Calculated properties

According to r2SCAN, trigonal Cu3P (P-3m1) has a reflectivity at 450 nm of 47 %, a reflectivity at 550 nm of 53 %, a reflectivity at 633 nm of 57 % and a reflectivity at 650 nm of 57 %.
At the r²SCAN+rVV10 with HSE06 band edges level, the tetragonal GeO2(110)/tetragonal CuInS2(101) heterointerface shows a valence band offset ΔEv (positive if lower in CuInS2) of -2.74 eV and a conduction band offset ΔEc (positive if lower in CuInS2) of -0.178 eV.
According to r²SCAN+rVV10, triclinic C12H11N3O3 (P-1) has a me* at 5° from b of 3.3 m_e, an electron effective mass at 15° from the c axis of 12 m_e and an effective mass of conduction electrons along a direction inclined 16° to the reciprocal lattice vector a* of 23 m_e.
At the r2SCAN level, orthorhombic In3PAsSb (Imm2) shows an atomic volume of 29.6 Å^3/atom.
According to DD-RSH-CAM, interstitial H in ilmenite-type ZnTiO3 (R-3) has a no-phonon line energy for hole trapping by the defect in charge state 0 of 4.49 eV, a Franck-Condon shift dFC for capture of a hole by a center of charge 0 of 1.12 eV, an average phonon energy for hole capture in charge state 0 of 81 meV, a S (Huang–Rhys, lower bound) for h⁺ capture at q = 0 of 14.0, a classical NMP hole-capture barrier (initial charge state 0) of 2.53 eV and a photoluminescence peak energy for radiative recombination of a valence-band hole with the defect in charge state 0 of 3.37 eV.
At the r²SCAN+rVV10 level, RbK2CdCl5 (Immm) shows a calculated smallest direct gap of 4.27 eV.
According to r²SCAN+rVV10 with HSE06 band edges, Mo(110) bonded to ZnO(10−10) has an n-type Schottky barrier height of -0.115 eV.
According to r2SCAN, tetragonal Hf5Ge3Si2O20 (I-4) has a net spin moment of 0.00 μ_B/atom.
According to r²SCAN+rVV10, trigonal Mg3Ta6O11 (P-3m1) has an atomic volume of 11.7 Å^3/atom.
At the r2SCAN level, a PdCu3/ZnS(001) Schottky contact shows an areal energy density of the interface of 1.02 J/m2.
According to HSE06, substitutional P on the Si site in Al2SiO5 glass (arithmetic mean over sites) (remark: this method missed its lab check; a learned potential made the glass; HSE06 spreads holes too much in silica; often inside a band) has a vertical charge transition level above the VBM, charge 0 to -1 of 5.89 eV and an unrelaxed charge transition level, energy below E_CBM, 0 → -1 in the 0 geometry of -0.15 eV.
At the r²SCAN+rVV10 level, boron-carbon-nitrogen glass (35 at.% B, 56 at.% C and 9 at.% N, mass density 2.720 g cm⁻³) (remark: a learned potential made the glass; this method failed its lab check; its conductivities tend to be low) shows an Allen–Feldman κ at 100 K of 0.463 W/(m·K), an Allen–Feldman κ at 150 K of 0.878 W/(m·K), an Allen–Feldman κ at 200 K of 1.29 W/(m·K), an Allen–Feldman κ at 250 K of 1.65 W/(m·K), an Allen–Feldman κ at 400 K of 2.40 W/(m·K) and an Allen–Feldman κ at 500 K of 2.68 W/(m·K).
At the r²SCAN+U level, Zr11VO24 (P1) shows a shear modulus of 87.4 GPa, an E-modulus of 229 GPa, a Poisson's ratio (μ) of 0.31, a ρ_calc of 5.67 g/cm³, a bulk modulus of elasticity of 201 GPa and a Ranganathan–Ostoja-Starzewski anisotropy index of 0.36.
At the r²SCAN+U level, monoclinic K2NaUCl6 (P2_1/c) shows a magnitude of ms(U) with SOC of 2.61 μ_B and a total spin magnetic moment with spin-orbit coupling of 2.90 μB per formula unit.
At the r²SCAN+rVV10 with HSE06 band edges level, the hexagonal LaSeF(10-12)/SiC(110) [F-43m] heterointerface shows a valence band offset ΔEv (positive if lower in SiC) of -0.253 eV and a conduction band offset ΔEc (positive if lower in SiC) of -0.0294 eV.
According to r2SCAN, orthorhombic Ba2Au4ZnGaIn2 (C222) ((001)-plane biaxial strain: -1%) (remark: without LO-TO splitting) has a highest-frequency Γ mode without LO–TO splitting of 154 cm-1.